DFT results

crystal & symmetry & functional & remark & result \\
\hline
Zn$_{2}$GaCr$_{3}$Se$_{8}$ & #166 & HSE06 & - & electronic permittivity 8.82; refractive index 2.97; birefringence 0.050; reflectance below the gap 0.246; electronic polarisability 51.0 Å³ per formula unit \\
Cd$_{3}$Ga$_{2}$Ti$_{3}$O$_{12}$ & #1 & r2SCANh & - & electronic permittivity 5.13; lowest optical vibration at Γ 79 cm⁻¹; highest vibration at Γ, with the longitudinal shift 814 cm⁻¹ \\
IrSiS & P21/c & HSE06 & - & electronic permittivity 11.9; refractive index 3.45; birefringence 0.167; reflectance below the gap 0.304; electronic polarisability 8.96 Å³ per formula unit \\
Li$_{3}$Nb$_{4}$O$_{12}$ & #1 & r2SCAN and HSE06 & - & electronic permittivity 4.76; ionic permittivity 34.4; refractive index 2.18; birefringence 0.110; reflectance below the gap 0.138; electronic polarisability 28.6 Å³ per formula unit \\
In$_{4}$GeS$_{4}$ & #205 & r2SCAN & - & electronic permittivity 7.39; ionic permittivity 4.26; refractive index 2.72; birefringence 0.000; reflectance below the gap 0.214; electronic polarisability 37.8 Å³ per formula unit \\
BiCr$_{3}$(BO$_{3}$)$_{4}$ & #155 & r2SCAN+U and HSE06 & - & electronic permittivity 4.09; ionic permittivity 7.69; refractive index 2.02; birefringence 0.094; reflectance below the gap 0.114; electronic polarisability 23.9 Å³ per formula unit \\
Cd$_{2}$B$_{2}$O$_{5}$ & #2 & HSE06 & - & electronic permittivity 3.09; refractive index 1.76; birefringence 0.100; reflectance below the gap 0.075; electronic polarisability 10.3 Å³ per formula unit \\
SnGeOF$_{2}$ & #12 & HSE06 & - & electronic permittivity 3.86; refractive index 1.97; birefringence 0.151; reflectance below the gap 0.106; electronic polarisability 9.94 Å³ per formula unit \\
Sr4Zr4O11 & P1 & r2SCAN & - & electronic permittivity 5.75; ionic permittivity 41.5; refractive index 2.40; birefringence 0.172; reflectance below the gap 0.169; electronic polarisability 40.7 Å³ per formula unit \\
C$_{3}$H$_{3}$KO$_{3}$ & #14 & HSE06 & - & electronic permittivity 2.16; refractive index 1.47; birefringence 0.122; reflectance below the gap 0.036; electronic polarisability 8.02 Å³ per formula unit \\
K$_{3}$Ce(PO$_{4}$)$_{2}$ & #11 & HSE06 & - & electronic permittivity 2.67; refractive index 1.64; birefringence 0.043; reflectance below the gap 0.058; electronic polarisability 17.4 Å³ per formula unit \\
BaSnSi2O6 & Cmcm & r2SCAN & - & electronic permittivity 3.27; ionic permittivity 5.94; refractive index 1.81; birefringence 0.063; reflectance below the gap 0.083; electronic polarisability 15.6 Å³ per formula unit \\
Rb$_{3}$K$_{3}$BaHfNb$_{6}$O$_{21}$ & #1 & r2SCAN & - & electronic permittivity 4.83; lowest optical vibration at Γ 104 cm⁻¹; highest vibration at Γ, with the longitudinal shift 853 cm⁻¹; mean frequency of the polar vibrations 201 cm⁻¹ \\
Ag$_{3}$Bi$_{3}$ZrSe$_{8}$ & #166 & HSE06 & - & electronic permittivity 14.9; refractive index 3.86; birefringence 0.763; reflectance below the gap 0.347; electronic polarisability 75.2 Å³ per formula unit \\
Er2ZnS4 & Pnma & HSE06 & - & electronic permittivity 5.23; refractive index 2.29; birefringence 0.014; reflectance below the gap 0.153; electronic polarisability 22.8 Å³ per formula unit \\
CoTiF6 & R-3 & r2SCAN+U and HSE06 & - & electronic permittivity 2.47; ionic permittivity 4.63; refractive index 1.57; birefringence 0.013; reflectance below the gap 0.049; electronic polarisability 8.21 Å³ per formula unit \\
SrCaNF & #160 & HSE06 & - & electronic permittivity 3.93; refractive index 1.98; birefringence 0.233; reflectance below the gap 0.108; electronic polarisability 8.06 Å³ per formula unit \\
CoCr$_{2}$Se$_{3}$S & #8 & HSE06 & - & electronic permittivity 10.9; refractive index 3.31; birefringence 0.302; reflectance below the gap 0.287; electronic polarisability 23.6 Å³ per formula unit \\
Bi$_{2}$MnGaO$_{6}$ & #1 & r2SCAN+U and HSE06 & - & electronic permittivity 5.64; ionic permittivity 35.5; refractive index 2.38; birefringence 0.183; reflectance below the gap 0.166; electronic polarisability 18.0 Å³ per formula unit \\
TbSF & P4/nmm & r2SCAN & - & electronic permittivity 5.37; ionic permittivity 9.76; refractive index 2.32; birefringence 0.288; reflectance below the gap 0.158; electronic polarisability 6.93 Å³ per formula unit \\
LiAlTiO$_{4}$ & #19 & r2SCANh & - & electronic permittivity 3.64; lowest optical vibration at Γ 143 cm⁻¹; highest vibration at Γ, with the longitudinal shift 900 cm⁻¹ \\
CaMg$_{2}$MnS$_{4}$ & #139 & HSE06 & - & electronic permittivity 5.32; refractive index 2.31; birefringence 0.022; reflectance below the gap 0.156; electronic polarisability 21.5 Å³ per formula unit \\
Sr3Fe2TeO9 & P-3c1 & r2SCAN+U and HSE06 & has imaginary modes & electronic permittivity 4.43; ionic permittivity 18.3; refractive index 2.10; birefringence 0.063; reflectance below the gap 0.127; electronic polarisability 23.6 Å³ per formula unit \\
SnTa(PO4)3 & R3c & r2SCAN & has imaginary modes & electronic permittivity 2.85; refractive index 1.69; birefringence 0.022; reflectance below the gap 0.066; electronic polarisability 22.2 Å³ per formula unit; highest polar longitudinal frequency 1267 cm-1 \\